Computed values

Compound	Method	Remark	Result
I41/amd Sn (100)/R-3m Sb (01-15), fit 4	r²SCAN+rVV10	-	work of separation per unit area 0.518 J m-2; shortest nearest-neighbor distance across the interface 3.07 Å; CPD -0.0569 eV
I41/amd YSi2 (101)/P21/c Bi2O3 (10-1)	r²SCAN+rVV10	this method failed a lab check: work of separation	work of separation per unit area 1.20 J m-2
Cu (001) on Ti2N (101)	r²SCAN+rVV10	-	interface separation energy 2.84 J m-2; adhesion work (no more than twice the surface energy of the metal) 2.84 J m-2; Young's contact angle 66 °; interface distance d_int 2.07 Å
F-43m AlAs (110)/F-43m LiZnN (110)	r²SCAN+rVV10	-	work of separation per unit area 1.16 J m-2; shortest nearest-neighbor distance across the interface 1.84 Å; interface dipole barrier 1.56 eV
Cmcm TiSi2 (001)/Fm-3m NdSe (100)	r²SCAN+rVV10	-	work of separation per unit area 1.40 J m-2; shortest nearest-neighbor distance across the interface 2.83 Å; CPD 2.02 eV
Fm-3m Au (111)/Fm-3m Rb2TeCl6 (111), fit 2	r²SCAN+rVV10	this method failed a lab check: work of separation	work of separation per unit area 0.386 J m-2
Fm-3m Cu (100)/P42/mnm MoO2 (001)	r²SCAN+rVV10	-	work of separation per unit area 1.79 J m-2; shortest nearest-neighbor distance across the interface 2.00 Å; CPD 0.371 eV
F-43m GaAs (111)B/Fddd RuGa2 (001)	r²SCAN+rVV10	-	work of separation per unit area 1.55 J m-2; shortest nearest-neighbor distance across the interface 2.39 Å; interface dipole barrier -0.108 eV
P-6m2 ZrTe (10-10)/Cmcm Sr2Ta2O7 (010)	r²SCAN+rVV10	this method failed a lab check: work of separation	work of separation per unit area 0.40 J m-2
Rh (001) on N-terminated ε-TaN-type TaN (11−21)	r²SCAN+rVV10	this method failed its lab check	interface separation energy 3.96 J m-2; adhesion work (no more than twice the surface energy of the metal) 3.96 J m-2; Young's contact angle 73 °
R-3 CaSnO3 (01-12)/R-3 Ba2BiSbO6 (0001)	r²SCAN+rVV10	-	work of separation per unit area 1.21 J m-2; shortest nearest-neighbor distance across the interface 2.13 Å; interface dipole barrier 1.09 eV
R3m InSe (0001)/P4mm BaTiO3 (100)	r²SCAN+rVV10	-	work of separation per unit area 0.33 J m-2; shortest nearest-neighbor distance across the interface 3.08 Å; interface dipole barrier -0.25 eV
P4/mmm BaNb7O9 (001)/C2/m Ga2O3 (100)	r²SCAN+rVV10	this method failed a lab check: work of separation	work of separation per unit area 1.54 J m-2
Fm-3m TaC (100)/Fm-3m SrSe (100), fit 2	r²SCAN+rVV10	this method failed a lab check: work of separation	work of separation per unit area 0.671 J m-2
R-3 CrI3 (0001)/Fm-3m Mg2Ge (111)	r²SCAN+rVV10	-	work of separation per unit area 0.49 J m-2; shortest nearest-neighbor distance across the interface 2.86 Å; interface dipole barrier 1.71 eV
F-43m AlSb (110)/P63/mmc SrCuAs (10-10)	r²SCAN+rVV10	-	work of separation per unit area 0.700 J m-2; shortest nearest-neighbor distance across the interface 2.29 Å; interface dipole barrier 0.491 eV